First-principles data

Task: estimate the r2SCAN result for CaPt4Sn2 (P42/mnm).
Answer: imaginary part of the interband dielectric function at 0.5 eV 52, imaginary part of the interband dielectric function at 0.75 eV 45, imaginary part of the interband dielectric function at 1 eV 29, imaginary part of the interband dielectric function at 1.25 eV 23, imaginary part of the interband dielectric function at 1.5 eV 23 and imaginary part of the interband dielectric function at 2 eV 18

Task: estimate the r²SCAN+rVV10 result for Bi2In2Se5 (P-3m1).
Answer: layer exfoliation energy 19.2 meV/Å^2, monolayer ionization potential 4.777 eV, total magnetic moment per area of an isolated single layer 0 μB per nm², calculated Eg(monolayer) − Eg(bulk) 0.00 eV and vacuum level offset ΔE_vac between the two sides of an isolated layer 0.00 eV